compound & symmetry & case & functional & result \\
\hline
α-LiMgP & - & - & DFT (PBEsol) & frequency of the lowest Γ-point optical mode (negative values denote imaginary frequencies) 305.7 cm^-1 \\
Pb$_{2}$SrF$_{6}$ & I4/mmm, No. 139 & - & DFT (PBE) & frequency of the lowest Γ-point optical mode (negative values denote imaginary frequencies) -86.89 cm^-1; relative permittivity ε$_{r}$ (electronic contribution, averaged over directions) 2.868; directionally averaged long-wavelength refractive index 1.693; signed birefringence (n$_{ε}$ − n$_{ω}$) -0.048 \\
Al$_{2}$Se$_{2}$ClBr & Pmm2, No. 25 & -2.4% biaxial strain in the (001) plane & PBE+D3(BJ) & frequency of the lowest Γ-point optical mode (negative values denote imaginary frequencies) 53.31 cm^-1; relative permittivity ε$_{r}$ (electronic contribution, averaged over directions) 5.600; directionally averaged long-wavelength refractive index 2.366 \\
LiTlGe & F-43m, No. 216 & - & DFT (LDA) & frequency of the lowest Γ-point optical mode (negative values denote imaginary frequencies) 153.3 cm^-1 \\
Sc$_{2}$C & P-3m1, No. 164 & on the lattice of Ta2C & DFT (PBE) & frequency of the lowest Γ-point optical mode (negative values denote imaginary frequencies) 250.7 cm^-1 \\
HfSiSe$_{4}$ & I4$_{1}$/amd, No. 141 & - & DFT (PBEsol) & frequency of the lowest Γ-point optical mode (negative values denote imaginary frequencies) -41.20 cm^-1 \\
B3N2P & I-4m2 & - & PET-MAD-S 1.6 (machine-learned potential) & frequency of the lowest Γ-point optical mode (negative values denote imaginary frequencies) 373.9 cm^-1 \\
MoS$_{2}$ & - & freestanding sheet, +1.5% uniaxial strain in its plane, at right angles to a shortest lattice vector, other dimensions held & REBO (force field) & frequency of the lowest Γ-point optical mode (negative values denote imaginary frequencies) 281.7 cm^-1 \\
W$_{2}$GeSi$_{3}$ & P4mm, No. 99 & - & PET-MAD-S 1.6 (machine-learned potential) & frequency of the lowest Γ-point optical mode (negative values denote imaginary frequencies) 127.0 cm^-1 \\
RuWMo$_{2}$ & Fm-3m, No. 225 & - & DFT (PBEsol) & frequency of the lowest Γ-point optical mode (negative values denote imaginary frequencies) -58.84 cm^-1 \\
B$_{2}$AsSb & R3m, No. 160 & at 8 GPa & DFT (PBEsol) & frequency of the lowest Γ-point optical mode (negative values denote imaginary frequencies) 107.0 cm^-1; orientation-averaged phonon thermal conductivity at 300 K 337.8 W/(m K); 300 K lattice thermal conductivity (LTC) transverse to the c axis 391.4 W/(m K); κ$_{L}$ along the c axis at 300 K 230.5 W/(m K); lattice thermal conductivity (κ$_{xx}$ + κ$_{yy}$ + κ$_{zz}$)/3 at 300 K with one isotope per element 408.6 W/(m K) \\
tetra-auricupride (AuCu) & - & - & DFT (PBEsol) & frequency of the lowest Γ-point optical mode (negative values denote imaginary frequencies) 156.2 cm^-1 \\